{"compound": "MnIr2Ga8", "space_group": "C2/m", "method": "r²SCAN", "gallium 4p occupation number per atom": 2.0, "Ga 4p-band center vs. EF (occupied states) [eV]": -3.95}
{"compound": "Sc3RuAg2", "space_group": "P4/mmm", "method": "r²SCAN", "scandium 3d occupation number per atom": 1.8, "Sc 3d-band center vs. EF (occupied states) [eV]": -1.86, "ruthenium 4d occupation number per atom": 7.5, "Ru 4d-band center vs. EF (occupied states) [eV]": -2.12, "silver 4d occupation number per atom": 9.7, "Ag 4d-band center vs. EF (occupied states) [eV]": -5.39}
{"compound": "Ni2RuZn", "space_group": "P4/mmm", "method": "r²SCAN", "nickel 3d occupation number per atom": 8.9, "Ni 3d-band center vs. EF (occupied states) [eV]": -2.15, "ruthenium 4d occupation number per atom": 7.3, "Ru 4d-band center vs. EF (occupied states) [eV]": -3.31, "zinc 3d occupation number per atom": 10, "Zn 3d-band center vs. EF (occupied states) [eV]": -7.59}
{"compound": "Sc4Pt2AuZn", "space_group": "R-3m", "method": "r²SCAN", "scandium 3d occupation number per atom": 1.9, "Sc 3d-band center vs. EF (occupied states) [eV]": -2.47, "platinum 5d occupation number per atom": 9.0, "Pt 5d-band center vs. EF (occupied states) [eV]": -3.67, "gold 5d occupation number per atom": 9.6, "Au 5d-band center vs. EF (occupied states) [eV]": -5.44}
{"compound": "Sr7Al4Si9", "space_group": "Fmm2", "method": "r²SCAN", "aluminum 3p occupation number per atom": 2.4, "Al 3p-band center vs. EF (occupied states) [eV]": -3.65, "silicon 3p occupation number per atom": 3.4, "Si 3p-band center vs. EF (occupied states) [eV]": -2.82}
{"compound": "Mg2NiRh2PdZn2", "space_group": "P-4m2", "method": "r²SCAN", "nickel 3d occupation number per atom": 9.1, "Ni 3d-band center vs. EF (occupied states) [eV]": -1.25, "rhodium 4d occupation number per atom": 8.9, "Rh 4d-band center vs. EF (occupied states) [eV]": -1.94, "palladium 4d occupation number per atom": 9.6, "Pd 4d-band center vs. EF (occupied states) [eV]": -3.08}
{"compound": "LaPtH5", "space_group": "C2/c", "method": "r²SCAN", "hydrogen 1s occupation number per atom": 1.1, "H 1s-band center vs. EF (occupied states) [eV]": -5.83}
{"compound": "Ca4PdGe", "space_group": "C2/c", "method": "r²SCAN", "palladium 4d occupation number per atom": 9.7, "Pd 4d-band center vs. EF (occupied states) [eV]": -3.06, "germanium 4s occupation number per atom": 1.8, "Ge 4s-band center vs. EF (occupied states) [eV]": -8.05, "germanium 4p occupation number per atom": 4.4, "Ge 4p-band center vs. EF (occupied states) [eV]": -1.66}
{"compound": "Pt3Cu3Al2", "space_group": "Pmmm", "method": "r²SCAN", "platinum 5d occupation number per atom": 9.1, "Pt 5d-band center vs. EF (occupied states) [eV]": -4.07, "copper 3d occupation number per atom": 9.7, "Cu 3d-band center vs. EF (occupied states) [eV]": -3.23, "aluminum 3p occupation number per atom": 2.3, "Al 3p-band center vs. EF (occupied states) [eV]": -5.01}
{"compound": "BaNi5Ga3", "space_group": "Cmcm", "method": "r²SCAN", "gallium 4p occupation number per atom": 2.5, "Ga 4p-band center vs. EF (occupied states) [eV]": -2.99}
{"compound": "TlAuI3", "space_group": "C2/m", "method": "r2SCAN+rVV10", "thallium 6s occupation number per atom": 2.0, "band center ε_6s − E_VBM of occupied Tl states [eV]": -4.17, "thallium 6p occupation number per atom": 0.9, "gold 5d occupation number per atom": 9.5, "band center ε_5d − E_VBM of occupied Au states [eV]": -3.39, "iodine 5p occupation number per atom": 5.2}
{"compound": "Fr3InGa8", "space_group": "I-4m2", "method": "r²SCAN", "gallium 4p occupation number per atom": 2.1, "band center ε_4p − E_VBM of occupied Ga states [eV]": -2.91}